First-principles data

r²SCAN+rVV10 run on La6SbSe3S2 (space group C2/m) finished: elastic constant C11 = 170 GPa, elastic constant C12 = 23.4 GPa, elastic constant C13 = 29.2 GPa, elastic constant C22 = 124 GPa, elastic constant C23 = 75.9 GPa, elastic constant C33 = 116 GPa
r2SCAN run on Mn3Se2S2 (space group P-1) finished: elastic constant C11 = 84.2 GPa, elastic constant C12 = 41.0 GPa, elastic constant C13 = 31.3 GPa, elastic constant C22 = 111 GPa, elastic constant C23 = 35.8 GPa, elastic constant C33 = 76.2 GPa
r2SCAN run on Ta3B4 (space group Immm) finished: elastic constant C11 = 598 GPa, elastic constant C12 = 188 GPa, elastic constant C13 = 152 GPa, elastic constant C22 = 525 GPa, elastic constant C23 = 188 GPa, elastic constant C33 = 603 GPa
r2SCAN run on tetragonal Ba2AuZn3Ga4 (space group P-4m2) finished: elastic constant C11 = 99.2 GPa, elastic constant C12 = 21.0 GPa, elastic constant C13 = 43.9 GPa, elastic constant C33 = 79.2 GPa, elastic constant C44 = 32.8 GPa, elastic constant C66 = 21.4 GPa
r2SCAN run on hexagonal dilithium peroxide (space group P-6m2) finished: elastic constant C11 = 177 GPa, elastic constant C12 = 66.8 GPa, elastic constant C13 = -7.4 GPa, elastic constant C33 = 267 GPa, elastic constant C44 = 12.2 GPa
r2SCAN run on tetragonal YMgGa6 (space group P4/mmm) finished: elastic constant C11 = 93.5 GPa, elastic constant C12 = 57.2 GPa, elastic constant C13 = 52.3 GPa, elastic constant C33 = 95.1 GPa, elastic constant C44 = 20.1 GPa, elastic constant C66 = 25.8 GPa
r2SCAN run on orthorhombic Ga2SeS2 (space group Imm2) finished: elastic constant C11 = 116 GPa, elastic constant C12 = 4.0 GPa, elastic constant C13 = 21.0 GPa, elastic constant C22 = 68.4 GPa, elastic constant C23 = 23.5 GPa, elastic constant C33 = 51.5 GPa
r2SCAN run on ZrRh4Zn2Si (space group P4/mmm) finished: elastic constant C11 = 312 GPa, elastic constant C12 = 145 GPa, elastic constant C13 = 176 GPa, elastic constant C33 = 267 GPa, elastic constant C44 = 88.7 GPa, elastic constant C66 = 121 GPa
r²SCAN+rVV10 run on monoclinic C7H8N4S (space group P21) finished: elastic constant C46 = -1.3 GPa
r2SCAN run on orthorhombic ZrPd3Au4 (space group Immm) finished: elastic constant C11 = 214 GPa, elastic constant C12 = 151 GPa, elastic constant C13 = 138 GPa, elastic constant C22 = 213 GPa, elastic constant C23 = 129 GPa, elastic constant C33 = 208 GPa
r2SCAN run on triclinic Ba4ZrN4 (space group P-1) finished: elastic constant C11 = 90.6 GPa, elastic constant C12 = 42.5 GPa, elastic constant C13 = 43.1 GPa, elastic constant C22 = 80.9 GPa, elastic constant C23 = 46.8 GPa, elastic constant C33 = 92.5 GPa
r2SCAN run on monoclinic Ba2Al2Si3 (space group C2/m) finished: elastic constant C11 = 102 GPa, elastic constant C12 = 19.3 GPa, elastic constant C13 = 24.9 GPa, elastic constant C22 = 83.6 GPa, elastic constant C23 = 34.9 GPa, elastic constant C33 = 84.1 GPa